When FeMoWB2 in No. 44 is calculated with r²SCAN, the electronic density of states N(EF) with SO coupling is 0.39 per eV per atom.
We ran HSE on CuIrBa2 in No. 160 (+1.5% biaxial strain parallel to (0001)) and found that its calculated energy band gap is 0.00 eV.
When ordered In0.5Al0.5S in No. 15 is calculated with HSE06 + SOC, the intrinsic thermopower at 600 K with a scattering rate proportional to the density of states is -748 μV K⁻¹ and the intrinsic thermopower at 900 K with a scattering rate proportional to the density of states is -504 μV K⁻¹.
When NiRu5 in No. 187 (10 GPa) is calculated with r²SCAN, the volume change is -2.937 %.
When Mn2Ti3W(PO4)6 in R3 is calculated with r2SCAN+U, the average partial charge on manganese by Bader partitioning is 1.63 e, the average partial charge on titanium by Bader partitioning is 2.38 e, the average partial charge on tungsten by Bader partitioning is 2.20 e, the average partial charge on phosphorus by Bader partitioning is 3.90 e and the average partial charge on oxygen by Bader partitioning is -1.50 e.
When Mn2Ga2S5 in P-3m1 is calculated with r2SCAN+rVV10, the site magnetic moment (max.) is 4.27 μB, the volume magnetization μ0M is 0.00 T and the ferromagnetic stabilization energy relative to the lowest competing magnetic order is -58 meV per magnetic atom.
When a (001)-oriented surface of AlTi8 in No. 139 (film 5.9 angstroms in thickness) is calculated with EAM (force field), the specific surface energy is 1.32 J m⁻².
We ran r²SCAN on GaAg7 in No. 225 and found that its bulk modulus K is 103 GPa.
We ran r²SCAN on Mn3FeP2 in Pmc21 and found that its plasma frequency is 1.83 eV, its r.m.s. Fermi speed is 1.99 ×10⁵ m/s, its ρλ is 31.7 ×10⁻¹⁶ Ω m², its min. plasma freq. is 1.55 eV, its maximum plasma frequency is 2.17 eV and its electrical resistivity times electron mean free path (ρ·λ) for transport along the best axis is 25.2 ×10⁻¹⁶ Ω m².
We ran r²SCAN on CaRhAs in I41md and found that its n(Rh 4d) per atom summed over filled states is 8.6, its occupied Rh 4d band center relative to the Fermi level is -2.45 eV, its n(As 4s) per atom summed over filled states is 1.7, its occupied As 4s band center relative to the Fermi level is -11.54 eV, its n(As 4p) per atom summed over filled states is 4.0 and its occupied As 4p band center relative to the Fermi level is -3.60 eV.
We ran r²SCAN on Fe2La5 in No. 15 and found that its C44 is 15.2 GPa, its C55 is 12.7 GPa, its C66 is 9.0 GPa, its C15 is 5.0 GPa, its C25 is 1.2 GPa and its C35 is 0.1 GPa.
We ran r²SCAN on V4Co5Sb5 in I-4 (at 600 K) and found that its cutoff frequency for 50% of the phonon heat transport in 100 nm grains is 68 1/cm and its cutoff frequency for 90% of the phonon heat transport in 100 nm grains is 142 1/cm.
We ran r²SCAN on IrCuBa2O6 in No. 87 and found that its effective hole mass parallel to the ab plane is 3.4 m0 and its hole mass parallel to the c-axis is 18 m0.
We ran r2SCAN+U on Sr2CeTi2O7 in I4/mmm and found that its n(Ce 5d) per atom summed over filled states is 1.1, its occupied Ce 5d band center relative to the Fermi level is -6.15 eV, its n(Ce 4f) per atom summed over filled states is 1.2, its occupied Ce 4f band center relative to the Fermi level is -2.00 eV, its n(Ti 3d) per atom summed over filled states is 2.0 and its occupied Ti 3d band center relative to the Fermi level is -5.55 eV.
When La2N2Se in No. 15 is calculated with r2SCAN shifted to the HSE06 gap, the calculated E_onset − Eg is 0.27 eV, the direct-transition absorption onset at α = 10 × 10⁴ cm⁻¹ is 2.81 eV, the optical absorption coefficient for vertical transitions at a wavelength of 589 nm is 1.3 per μm and the η_max of an ideal 0.5 μm thick solar cell (direct transitions only) is 22.7 %.
We ran HSE on Sc2In2BN5 in R3m and found that its calculated energy band gap is 2.51 eV.